First-principles data

Q: What does r2SCAN give for Zr₂MnRh (space group Fm3̄m)?
A: The Re(ε) at 633 nm is -8.5 and the imaginary part of the dielectric constant at a wavelength of 633 nm is 16.

Task: estimate the r2SCAN result for LaGeSi (space group Imma).
Answer: Re(ε) at 633 nm -5.0 and imaginary part of the dielectric constant at a wavelength of 633 nm 17

Q: What does r2SCAN give for TiFe₂Ni (space group P4/mmm)?
A: The Re(ε) at 633 nm is 4.7 and the imaginary part of the dielectric constant at a wavelength of 633 nm is 35.

Task: estimate the r2SCAN result for Cu₂Ag₃In₄ (space group C2/m).
Answer: Re(ε) at 633 nm -18 and imaginary part of the dielectric constant at a wavelength of 633 nm 18

Task: estimate the r2SCAN result for MoFeRh2 (space group I4/mmm).
Answer: Re(ε) at 633 nm 2.7 and imaginary part of the dielectric constant at a wavelength of 633 nm 41

Q: What does r2SCAN give for SmRu₂Si₂ (space group I4/mmm)?
A: The Re(ε) at 633 nm is 5.1 and the imaginary part of the dielectric constant at a wavelength of 633 nm is 16.

Q: What does r2SCAN give for SrScPd₂Al₄ (space group Amm2)?
A: The Re(ε) at 633 nm is -1.4 and the imaginary part of the dielectric constant at a wavelength of 633 nm is 18.

Task: estimate the r2SCAN result for Ti6RuAl (space group C2/m).
Answer: Re(ε) at 633 nm 2.7 and imaginary part of the dielectric constant at a wavelength of 633 nm 27

Task: estimate the r2SCAN result for CaCu₂In₅ (space group Immm).
Answer: Re(ε) at 633 nm -22 and imaginary part of the dielectric constant at a wavelength of 633 nm 32

Task: estimate the r2SCAN result for V4Al3 (space group I4/mmm).
Answer: Re(ε) at 633 nm 4.2 and imaginary part of the dielectric constant at a wavelength of 633 nm 21

Task: estimate the r2SCAN result for Hf₄AgIn₅ (space group P4/mmm).
Answer: Re(ε) at 633 nm 4.0 and imaginary part of the dielectric constant at a wavelength of 633 nm 22

Q: What does r2SCAN give for Sc₂CoRh (space group Fm3̄m)?
A: The Re(ε) at 633 nm is -2.2 and the imaginary part of the dielectric constant at a wavelength of 633 nm is 21.

Task: estimate the r2SCAN result for PdAg (space group C2/m).
Answer: Re(ε) at 633 nm -7.1 and imaginary part of the dielectric constant at a wavelength of 633 nm 17

Task: estimate the r2SCAN result for Pd5GeSb (space group P4/mmm).
Answer: Re(ε) at 633 nm -4.7 and imaginary part of the dielectric constant at a wavelength of 633 nm 18

Q: What does r2SCAN give for Mg₃PdAu₂Ga₃ (space group P6̄2m)?
A: The Re(ε) at 633 nm is -14 and the imaginary part of the dielectric constant at a wavelength of 633 nm is 16.

Q: What does r2SCAN give for Li3CdGa (space group P21/m)?
A: The Re(ε) at 633 nm is -3.9 and the imaginary part of the dielectric constant at a wavelength of 633 nm is 16.

Task: estimate the r2SCAN result for Mg3Pd2Sn (space group Cmmm).
Answer: Re(ε) at 633 nm -3.9 and imaginary part of the dielectric constant at a wavelength of 633 nm 23

Q: What does r²SCAN+rVV10 give for Ti₃SbS₈ (space group R3̄m)?
A: The Re(ε) at 633 nm is 4.5 and the imaginary part of the dielectric constant at a wavelength of 633 nm is 8.9.

Q: What does r2SCAN give for Mg3Zr (space group Pm-3m)?
A: The Re(ε) at 633 nm is 0.07 and the imaginary part of the dielectric constant at a wavelength of 633 nm is 14.

Task: estimate the r2SCAN result for ZrCuSn (space group P6₃/mmc).
Answer: Re(ε) at 633 nm 4.9 and imaginary part of the dielectric constant at a wavelength of 633 nm 18

Task: estimate the r2SCAN result for TiTa₃C₄ (space group Pm3̄m).
Answer: Re(ε) at 633 nm -3.5 and imaginary part of the dielectric constant at a wavelength of 633 nm 8.4

Q: What does r2SCAN give for SrMnN₃ (space group Cmcm)?
A: The Re(ε) at 633 nm is 2.7 and the imaginary part of the dielectric constant at a wavelength of 633 nm is 15.

Task: estimate the r²SCAN+rVV10 result for Hg₂SnS (space group P2₁/m).
Answer: Re(ε) at 633 nm 6.4 and imaginary part of the dielectric constant at a wavelength of 633 nm 24

Q: What does r2SCAN give for Ca3Pt7B2 (space group R-3m)?
A: The Re(ε) at 633 nm is -8.6 and the imaginary part of the dielectric constant at a wavelength of 633 nm is 18.